Simulation summary

PBEsol gives Sr2ZrAlO6 (Fm-3m) an E<sub>f</sub> of -3.0 eV per atom.
r2SCAN+rVV10 gives tantalum pentoxide (100) (C2/c)/calcium stannate (0001) (R-3) a work of separation of 0.80 J/m2, a shortest interatomic distance across the interface of 2.25 angstrom and an interface dipole Δ of 2.83 eV.
r2SCAN predicts that the yttrium nitride Y<sub>4</sub>N<sub>3</sub> (I4/mmm, No. 139) has a N_4d(E<sub>F</sub>) of Y in states/(eV·Y atom) of 0.46 and a N_2p(E<sub>F</sub>) of N in states/(eV·N atom) of 0.048.
HSE06 + SOC gives free carriers (electrons) in rubidium tin oxide Rb<sub>2</sub>SnO<sub>2</sub> (P2<sub>1</sub>2<sub>1</sub>2<sub>1</sub>, No. 19) a S at carrier concentration 1e+18 cm⁻³ and T = 600 K of -686 μV K⁻¹, a S at carrier concentration 1e+19 cm⁻³ and T = 600 K of -488 μV K⁻¹, a S at carrier concentration 1e+20 cm⁻³ and T = 600 K of -294 μV K⁻¹ and a S at carrier concentration 1e+21 cm⁻³ and T = 600 K of -113 μV K⁻¹.
r2SCAN gives the lanthanum palladium aluminum silicide La<sub>2</sub>Pd<sub>3</sub>AlSi<sub>4</sub> (P-4m2, No. 115) a N_5d(E<sub>F</sub>) of La in states/(eV·La atom) of 0.52, a N_4f(E<sub>F</sub>) of La in states/(eV·La atom) of 0.089, a N_4d(E<sub>F</sub>) of Pd in states/(eV·Pd atom) of 0.18, a N_3p(E<sub>F</sub>) of Al in states/(eV·Al atom) of 0.12 and a N_3p(E<sub>F</sub>) of Si in states/(eV·Si atom) of 0.29.
r2SCAN+rVV10 gives As1 Ba1 S4 Tl1 (P2<sub>1</sub>/m, No. 11) an E<sub>hull</sub> of 3 meV per atom, a cohesive energy of 3.81 eV per atom, a volumetric mass density of 4.70 g/cm3 and a formation energy with SOC of -0.941 eV per atom.
PET-OMat-S (machine-learned potential) predicts that CoGe2 (Cmce) (+0.75% biaxial strain in the (001) plane) has a minimum optical phonon frequency ω<sub>min</sub> at the Γ point (imaginary modes negative) of 104.6 1/cm.
LDA predicts that Mg1 S2 Se1 Sn2 (Immm, No. 71) (in the unit cell of MgPb<sub>2</sub>S<sub>2</sub>Se) (remark: doubtful: the gap is so narrow that the bands may be crossed or inverted) has a calculated bandgap of 0.1 eV.